With DFT (r2SCAN), we obtain for Co₄IrGa₅ (P4/mmm, tetragonal) a net spin moment of 0.0 Bohr magnetons per atom.